{"compound": "HfSiTe4", "space_group": "Cmc21", "system": "(010) surface, ending in Te over Te and Te", "method": "r2SCAN+rVV10", "cleavage energy per unit area [meV Å⁻²]": 24.1, "direction-averaged surface stress (tensile positive) [N/m]": 0.1}
{"compound": "α-As (0001)", "system": "outermost layer As, subsurface As", "method": "r2SCAN+rVV10", "cleavage energy per unit area [meV Å⁻²]": 31.5, "direction-averaged surface stress (tensile positive) [N/m]": 1.7}